Calculated properties

* orthorhombic Pb7Lu3 [Cmmm]: r2SCAN unit cell volume 552.8 Å³, number of formula units Z 2
* Cu3Au-type SnPd3: PBE unit cell volume (Z = 1) 67.34 Å³
* hexagonal PtYP [P-6m2]: r2SCAN unit cell volume 57.09 Å³, number of atoms in the cell 3
* rhombohedral ZrCaN2 [R-3m]: r2SCAN unit cell volume (hexagonal axes) 159.4 Å³, number of atoms in the cell 12, volume per atom 13.28 Å³
* cubic InTlCs2F6 [Fm-3m]: HSE06 unit cell volume 873.2 Å³, number of formula units Z 4
* wurtzite BeS: SCAN+rVV10 unit cell volume 57.27 Å³, number of formula units Z 2
* SnSiSe4 [C2]: PET-MAD-S 1.6 (machine-learned potential) unit cell volume 752.1 Å³, number of formula units Z 4, volume per atom 31.34 Å³
* tetragonal AlFe6Si [P4/mmm]: r2SCAN unit cell volume 88.96 Å³, number of atoms in the cell 8, volume per atom 11.12 Å³
* Sr2B6O11 [P2/c]: r2SCAN+rVV10 unit cell volume 520.2 Å³, number of formula units Z 2
* rhombohedral AuNaF2 [R-3m]: r2SCAN unit cell volume (hexagonal axes, 12 atoms) 179.2 Å³
* pyrite-type RuSe2: r2SCAN+rVV10 unit cell volume (Z = 4) 210.7 Å³
* tetragonal GaZr2O8As [I-4]: r2SCAN unit cell volume 253.4 Å³, number of formula units Z 2, volume per atom 10.56 Å³
* tetragonal Al2Au2Sr [P4/nmm]: r2SCAN unit cell volume 212.2 Å³, number of formula units Z 2, volume per atom 21.22 Å³
* cubic Fe13Si3 [Pm-3m]: r2SCAN unit cell volume 181.4 Å³, number of atoms in the cell 16
* cubic Mn23Tb6P [Fm-3m]: PBE unit cell volume 1874 Å³, number of formula units Z 4
* orthorhombic AlInCu [Fmmm]: PBEsol unit cell volume 405.7 Å³, number of formula units Z 8
* hexagonal GaCr3Ti3Ge2 [P-62m]: r2SCAN unit cell volume (Z = 1) 134.5 Å³, volume per atom 14.95 Å³
* MgTe [F-43m]: MACE-MPA-0 (machine-learned potential) unit cell volume 273.2 Å³, number of atoms in the cell 8
* orthorhombic SnBiYO6 [Pna21]: r2SCAN+rVV10 unit cell volume (36 atoms) 465.5 Å³
* hexagonal Nb4TaHfN6 [P-6m2]: r2SCAN+SOC unit cell volume 129.4 Å³, number of formula units Z 1, volume per atom 10.78 Å³
* AlAs: PBEsol unit cell volume (8 atoms) 182.7 Å³
* tetragonal PaCsI6 [I41]: PBE unit cell volume 2487 Å³, number of formula units Z 4
* TaSiC2 [Pm]: PBE unit cell volume (20 atoms) 248.1 Å³
* monoclinic Ca4AsI5 [C2/m]: r2SCAN+rVV10 unit cell volume 714.8 Å³, number of atoms in the cell 20
* monoclinic MoPtS4 [C2/m]: GFN1-xTB (tight binding) (remark: doubtful: it relaxed to a cell whose proportions differ from the given one's by over 8%) unit cell volume (Z = 2) 208.3 Å³, volume per atom 17.36 Å³
* orthorhombic Zr2Au2Rb2PN3 [Fmm2]: PBE unit cell volume 1056 Å³, number of atoms in the cell 40, volume per atom 26.39 Å³
* orthorhombic Zn5Ni6Si [Immm]: r2SCAN unit cell volume (Z = 2) 274.8 Å³, volume per atom 11.45 Å³
* cubic TiRu2Ge [Fm-3m]: AM05 unit cell volume (Z = 4) 216.3 Å³
* trigonal V2FeSr3O9 [P-3m1]: PBE+U unit cell volume 179.6 Å³, number of formula units Z 1, volume per atom 11.97 Å³
* PbSb2O6-type SrSb2O6 [P-31m]: BLYP+D4 unit cell volume (9 atoms) 132.3 Å³
* alpha-AlNaH4: r2SCAN unit cell volume 271.2 Å³, number of atoms in the cell 24
* hexagonal Nb3TaC2N2 [P-6m2]: MS1 unit cell volume 86.72 Å³, number of formula units Z 1